Simulation summary

At the r2SCAN+rVV10 level, PbSe4Tm2 (space group Pnma, orthorhombic) shows a Pb 6s orbital occupancy per atom of 2.0, a normalized first moment of the occupied Pb 6s projected density of states about the VBM of -7.17 eV, a Pb 6p orbital occupancy per atom of 1.4, a Tm 5d orbital occupancy per atom of 1.8, a Se 4p orbital occupancy per atom of 4.7 and a normalized first moment of the occupied Se 4p projected density of states about the VBM of -1.94 eV. At the r2SCAN+rVV10 level, amorphous indium silicon oxide (Si/(In+Si) = 0.29) (remark: a learned potential made the glass; this method failed its lab check; its conductivities tend to be low) shows an Allen–Feldman thermal conductivity κ_AF at T = 600 K of 0.731 W/m·K. At the r²SCAN level, YMgCuZn (space group F-43m) shows a shear elastic modulus of 36.0 GPa, a Young's modulus E of 92.3 GPa, a Poisson's ratio of 0.28, a theoretical density of 5.35 g/cm³, an inverse volume compressibility of 71.1 GPa and a universal elastic anisotropy (A_U) of 0.23. According to r2SCAN shifted to the HSE06 gap, Fr2TlF5 (space group P4/mmm) has a direct absorption onset at α = 1 μm⁻¹ of 5.76 eV, a theoretical absorption edge offset above E_g of 0.77 eV, a direct absorption onset at α = 10 μm⁻¹ of 6.11 eV, a direct absorption coefficient at 589 nm of 0.00 per μm and an ideal solar cell efficiency for a 0.5 μm thick absorber with direct absorption only of 0.0 %. According to r²SCAN, AsBaNa (space group P4/nmm, tetragonal) has an E_form of -1.1 eV atom⁻¹. At the r²SCAN level, Pb2Mg2SSe3 (space group P4mm) (at 6 GPa) shows a volume per atom of 23 Å3/atom. According to r²SCAN, BiAlTeO6 (space group P312) (at 300 K) has a lattice contribution to the thermal conductivity of 6.7 W/m·K, a monoisotopic lattice thermal conductivity of 6.8 W/m·K, a κ_lat (grain size 100 nm) of 4.7 W/m·K, a lattice component of thermal diffusivity of 2.8 mm²/s, a C_V of 2.42 MJ/(m³ K) and a mode-heat-capacity-weighted average anharmonic linewidth as a percentage of frequency of 1.2. At the r²SCAN level, K2Cu3CdF12 (space group R-3m) shows a N(E_F) of 0.22 per eV per atom.